Crystal  Space group  Functional  Result
C2H6ClCuSe  No. 14  r2SCAN+rVV10  root-mean-square displacement of Cu along one axis at 0 K 0.059 angstrom; root-mean-square displacement of C along one axis at 0 K 0.082 angstrom; root-mean-square displacement of H along one axis at 0 K 0.161 angstrom; root-mean-square displacement of Se along one axis at 0 K 0.049 angstrom; root-mean-square displacement of Cl along one axis at 0 K 0.068 angstrom
CaCu5-type SrCu5  No. 191  r²SCAN  root-mean-square displacement of Sr along one axis at 0 K 0.043 angstrom; root-mean-square displacement of Cu along one axis at 0 K 0.046 angstrom
Cs3NaPb4  No. 63  r²SCAN  root-mean-square displacement of Cs along one axis at 0 K 0.058 angstrom; root-mean-square displacement of Na along one axis at 0 K 0.081 angstrom; root-mean-square displacement of Pb along one axis at 0 K 0.045 angstrom
Ba2MgGa2As4  C2/m  r2SCAN+rVV10  root-mean-square displacement of Ba along one axis at 0 K 0.042 angstrom; root-mean-square displacement of Mg along one axis at 0 K 0.071 angstrom; root-mean-square displacement of Ga along one axis at 0 K 0.045 angstrom; root-mean-square displacement of As along one axis at 0 K 0.044 angstrom
Ba2LuInSe5  Cmc21  r2SCAN+rVV10  root-mean-square displacement of Ba along one axis at 0 K 0.040 angstrom; root-mean-square displacement of Lu along one axis at 0 K 0.036 angstrom; root-mean-square displacement of In along one axis at 0 K 0.042 angstrom; root-mean-square displacement of Se along one axis at 0 K 0.044 angstrom
MgBe2Te3  No. 9  r2SCAN+rVV10  root-mean-square displacement of Mg along one axis at 0 K 0.060 angstrom; root-mean-square displacement of Be along one axis at 0 K 0.072 angstrom; root-mean-square displacement of Te along one axis at 0 K 0.039 angstrom
Ca2NH  No. 227  r²SCAN  root-mean-square displacement of Ca along one axis at 0 K 0.048 angstrom; root-mean-square displacement of N along one axis at 0 K 0.060 angstrom; root-mean-square displacement of H along one axis at 0 K 0.162 angstrom
AlWO4  No. 12  r2SCAN+U  root-mean-square displacement of Al along one axis at 0 K 0.042 angstrom; root-mean-square displacement of W along one axis at 0 K 0.024 angstrom; root-mean-square displacement of O along one axis at 0 K 0.049 angstrom